Computed values

crystal	space group	case	method	remark	result
Ta3PrO9	P21/m, #11	-	r²SCAN	-	average electron effective mass 0.94 m0
(010)-oriented CuHf3Si3 surface	C2/m, #12	slab: large	RPBE	-	DFT (RPBE) adsorption energy for H* -0.926 eV
SnBaK2I6	R3, #146	-	r2SCAN+SOC	-	mean atomic volume 49 Å3/atom
Bi3Pd12Mg	P4/mmm, #123	-	r²SCAN	-	N_4d(E_F) of Pd in states/(eV·Pd atom) 0.19; N_6s(E_F) of Bi in states/(eV·Bi atom) 0.025; N_6p(E_F) of Bi in states/(eV·Bi atom) 0.37
ZnTe	F-43m	interstitial H next to interstitial H	HSE06	-	net spin moment at charge 0 0 μB
TiInCoSe3	P21/m, #11	-	r²SCAN	-	elastic stiffness constant C44 23.7 GPa; elastic stiffness constant C55 21.4 GPa; elastic stiffness constant C66 14.3 GPa; elastic stiffness constant C15 7.3 GPa; elastic stiffness constant C25 -0.3 GPa; elastic stiffness constant C35 21.2 GPa
Al5InSbAs5	P3m1, #156	-	PBE0	-	calculated minimum direct band gap 1.897 eV; median of the optical transition energies 5.455 eV
CaPtO3(110) deposited on CaF2(110)	-	-	r2SCAN+rVV10	-	work of separation 1.24 J/m2; shortest distance across the interface 2.09 angstrom; interfacial dipole energy 1.02 eV
Ru4FeSr10O20	I4/m, #87	-	r2SCAN+U	without LO-TO splitting	highest optical phonon frequency at Γ 750 cm⁻¹
Au8Cu3	C2/m, #12	-	r²SCAN	-	enthalpy of formation 0.0 eV/atom
Ge2SbSe3	P21/m, #11	at 600 kelvin	r2SCAN+rVV10	metallic, and in good metals electrons carry most of the heat; the lattice part leaves out scattering by electrons, so may be too high	κ_L 0.85 W/mK; isotopically pure lattice thermal conductivity 0.86 W/mK; lattice thermal conductivity at a crystallite size of 100 nm 0.75 W/mK; thermal diffusivity due to phonons 0.54 mm²/s; isochoric volumetric heat capacity 1.58 MJ/(m³ K); anharmonic phonon line width in % of frequency (heat-capacity-weighted average) 6.9
AuPtF6	P-1, #2	-	r²SCAN	-	closest Pt–F contact distance 1.91 angstrom; closest Au–F contact distance 2.10 angstrom
C3H9Cl2PPt	P21/c, #14	-	r2SCAN+rVV10	-	VBM-referenced center of mass of the occupied H 1s partial DOS -4.96 eV; chlorine 3p occupation number per atom 5.4; VBM-referenced center of mass of the occupied Cl 3p partial DOS -2.72 eV
YCsSeS	P-3m1, #164	-	r2SCAN + spin-orbit coupling	-	r2SCAN gap with SOC 1.97 eV
ScSn	I41/amd	-	r²SCAN	-	principal component of the electric field gradient at the scandium site 0.24 ×10²¹ V/m²; asymmetry parameter of the electric field gradient at Sc 0.00; Sc quadrupolar coupling constant C_Q (absolute value) 1.29 MHz; highest NQR transition frequency for Sc 0.277 MHz; principal component of the electric field gradient at the tin site 23.2 ×10²¹ V/m²; asymmetry parameter of the electric field gradient at Sn 0.00
ZnAu5Cu2	I4/mmm, #139	-	r²SCAN	-	ρλ product along the least favorable axis 10.2 ×10⁻¹⁶ Ω m²